First-principles data

At the r²SCAN level, Mg8PdPt2 (Immm) shows a mass that the first step gives off as Mg of 3.5 %.